Computed values

crystal  space group  theory  unit cell volume (Z = 2) [Å³]
Li2SrPbO4  I-42m, no. 121  r²SCAN  211.0